compound; symmetry; system; functional; remark; result
orthorhombic La₆YMg₂; No. 69; -; DFT-r2SCAN; -; density 5.14 g/cm³
cubic HgFe₂O₄; No. 227; -; DFT-HSE06; -; "Young's modulus in HSE06 135 GPa; shear modulus 49.4 GPa; bulk modulus in HSE06 169 GPa"
monoclinic ordered TlIn₀.₅Ga₀.₅Br₂; No. 10; -; r²SCAN+rVV10; -; mean electron effective mass 0.32 m_e
NiO; R-3m; -2% uniaxial strain along [1-100]; DFT-r2SCAN; -; net magnetic moment 0.0 μB/atom
Y(BH4)3; Fm-3c; Hf on Y's site; r²SCAN with HSE06 band edges; -; "zero phonon line (hole capture at charge 0) 4.69 eV; relaxation energy (hole capture at charge 0) 0.54 eV; mean phonon energy (hole capture at charge 0) 125 meV; lower bound on the Huang Rhys factor (hole capture at charge 0) 4.3; classical barrier to nonradiative capture (hole capture at charge 0) 8.00 eV; emission peak if radiative (hole capture at charge 0) 4.15 eV"
W2Ga; P-3m1; (01-11) surface; DFT-r2SCAN; on (01−11), next to Ga and W; "barrier to splitting adsorbed N2 in r2SCAN 0.87 eV; energy of N2's fragments side by side in r2SCAN -1.98 eV; transition-state energy for splitting N2 in r2SCAN -0.085 eV"
rhombohedral In₂Te₃; No. 167; (0001) slab, 10.0 Å thick film; DFT-HSE06; doubtful: this k-mesh is coarse for a metal; surface electron affinity 5.2 eV
Pd2Pt8Sb; C2/m; 121Sb Mössbauer spectrum; DFT-r2SCAN; -; "isomer shift against InSb (Sb) 2.41 mm/s; quadrupole coupling (Sb) -1.41 mm/s; field gradient Vzz (Sb) 3.21 ×10²¹ V/m²; field gradient's asymmetry (Sb) 0.82"
tetragonal Ca₂Cu₃AuGa₄; No. 115; -; DFT-r2SCAN; -; "shear modulus 30.3 GPa; Young's modulus 80.8 GPa; Poisson ratio 0.33; density 6.87 g/cm³; hydrostatic bulk modulus 79.3 GPa; universal anisotropy index 0.26"
ordered In₀.₂₅Ga₀.₇₅Se₀.₇₅S₀.₂₅; -; neutral Ga-on-In antisite defect in a sheet, 32-atom supercell; vdW-DF3-opt1; -; ionization energy 6.1 eV
cubic Laves phase EuRh₂; -; -; DFT-PBEsol; -; phonon-limited resistivity at 300 K 26 μΩ cm
cubic Ba₂LaNbO₆; No. 225; -; r²SCAN shifted to the HSE06 gap; -; "onset of direct absorption at 10 per μm 5.54 eV; direct absorption at 589 nm 0.00 per μm; efficiency of an ideal solar cell 0.5 μm thick by direct absorption 0.0 %"